At the RPBE level, a (111)-oriented C15 lanthanum dialuminide surface shows a ΔE_ads of undissociated N2 at the RPBE level of -0.50 eV.